Calculated properties

crystal & symmetry & theory & remark & result \\
\hline
K2PdBi2 & Cmcm & r²SCAN+rVV10 & - & magnetic moment 0.00 μB/formula unit \\
HfCe$_2$Li$_3$S$_6$ & #12 & DFT (r2SCAN) & - & net moment 0.00 μB/formula unit \\
BGGSe & #1 & DFT (r2SCAN) & - & magnetic moment 0.00 μB per formula unit \\
In$_2$AlGaMn$_2$ & #99 & DFT-PBEsol & not the ground state & net moment 4.24 μB/formula unit \\
BaY2PdO5 & P4/mbm & hybrid DFT (HSE06) & - & net magnetic moment 0.00 μB per formula unit \\
NiPdCoFe & #47 & DFT-PBE & another spin order may be lower & magnetic moment per formula unit 5.61 μB \\
Al$_2$GaCoO$_6$ & #146 & DFT (r2SCAN) & - & total magnetic moment 0.00 μB per formula unit \\
GaIn$_7$As$_8$ & #216 & HSE06+D3 & - & total spin moment 0.00 μB per formula unit \\